Simulation summary

Hf1 N4 Zr2 (Pnma, orthorhombic) / DFT-r2SCAN / cell volume V (Z = 4): 327.0 Å³ / volume per atom: 11.68 Å³
antifluorite rubidium sulfide / DFT-r2SCAN / unit cell volume: 469.7 Å³ / number of atoms in the cell: 12
Cr2 O4 Th1 (I4₁/a, tetragonal) / DFT-HSE06 / unit-cell volume: 346.1 Å³ / number of atoms in the cell: 28
SrGdF5 (P4/mmm) / DFT-r2SCAN / unit-cell volume: 93.51 Å³ / number of formula units Z: 1
BaO6Br2 (C2/c) / DFT-PBEsol / conventional cell volume (Z = 4): 642.1 Å³
Ge2 Te3 (C2/m, monoclinic) / DFT-r2SCAN / volume of the unit cell: 778.6 Å³ / number of atoms in the cell: 20 / volume per atom: 38.93 Å³
tetragonal barium peroxide / RPBE / unit cell volume (Z = 2): 107.2 Å³
Cr2 Hf1 S4 (C2/m, monoclinic) / DFT-r2SCAN / unit cell volume (Z = 2): 257.9 Å³
B1 lutetium nitride / DFT-PBE / cell volume: 106.1 Å³ / number of atoms in the cell: 8
N1 W1 Zr1 (P3m1, trigonal) / WC / conventional cell volume (3 atoms): 41.48 Å³ / volume per atom: 13.83 Å³
Br1 Dy1 Po1 (Pmmn, orthorhombic) / r2SCAN+rVV10 / cell volume V: 214.5 Å³ / number of formula units Z: 2
Hg2 Se5 Zn3 (R3m, rhombohedral) / DFT-r2SCAN / volume of the conventional unit cell (hexagonal axes): 759.2 Å³ / number of formula units Z: 3
Br6 Cd1 Li2 Sn1 (R3, rhombohedral) / MACE-MPA-0 (machine-learned potential) / conventional cell volume (hexagonal axes, 30 atoms): 856.9 Å³
tantalum oxytriiodide (C2/m, monoclinic) / r2SCAN+D3(BJ) / unit cell volume: 628.6 Å³ / number of atoms in the cell: 20
Ag4 Al3 Cu1 (P2/m, monoclinic) / DFT-r2SCAN / conventional cell volume (Z = 1): 126.0 Å³
Ag1 Au3 Li4 Se4 (C2/m, monoclinic) / DFT-r2SCAN (remark: doubtful: it relaxed to a cell whose proportions differ from the given one's by over 8%) / cell volume: 524.7 Å³ / number of formula units Z: 2
Mg1 Pb2 Se2 Te1 (I4/mmm, tetragonal) / DFT-PBEsol / cell volume V: 329.9 Å³ / number of atoms in the cell: 12
CsI2Cl (Pnma) / r2SCAN+rVV10 / cell volume V (Z = 4): 649.6 Å³
O6 Pb2 Sn1 Zr1 (P4/mmm, tetragonal) / SevenNet-l3i5 (machine-learned potential) / volume of the unit cell (Z = 1): 144.6 Å³
La2 Se5 Sn1 (Pbam, orthorhombic) / MACE-MPA-0 (machine-learned potential) / unit cell volume (Z = 2): 414.9 Å³ / volume per atom: 25.93 Å³
AgZrCl7 (C2/m) / r2SCAN+rVV10 / cell volume: 933.8 Å³ / number of atoms in the cell: 36
BaPdSeS (P21/m) / WC / unit cell volume (8 atoms): 210.6 Å³
Al1 Be1 In1 S3 Se1 (P1, triclinic) / DFT-HSE06 / unit cell volume (7 atoms): 152.1 Å³ / volume per atom: 21.73 Å³
Cr1 Ru1 Ta2 (Fm3̄m, cubic) / DFT-r2SCAN / volume of the conventional unit cell: 242.6 Å³ / number of atoms in the cell: 16
InAlSb2 (R3m) / PET-MAD-S 1.6 (machine-learned potential) / unit-cell volume (hexagonal axes): 771.5 Å³ / number of formula units Z: 6
C16H24F4CuN2 (C2) / HSE06+D3 / unit cell volume: 823.4 Å³ / number of atoms in the cell: 94
Zn2GeSiP4 (I-4) / r2SCAN+D3(BJ) / unit cell volume: 305.8 Å³ / number of atoms in the cell: 16 / volume per atom: 19.11 Å³
C1 N1 Ti2 (R3̄m, rhombohedral) / PET-OMat-S (machine-learned potential) / unit cell volume (hexagonal axes): 118.9 Å³ / number of formula units Z: 3
Al3GaPAs2Sb (P1) / DFT-HSE06 / unit cell volume: 189.8 Å³ / number of atoms in the cell: 8 / volume per atom: 23.72 Å³
Au1 Nd1 Pb1 (P6₃mc, hexagonal) / SevenNet-0 (machine-learned potential) / volume of the unit cell: 162.5 Å³ / number of formula units Z: 2
Ga2 Os2 Zn1 (I4/mmm, tetragonal) / DFT-r2SCAN / unit cell volume: 139.3 Å³ / number of atoms in the cell: 10 / volume per atom: 13.93 Å³
P1 S1 Te2 Y4 (P2/m, monoclinic) / r2SCAN+rVV10 / unit cell volume (8 atoms): 201.8 Å³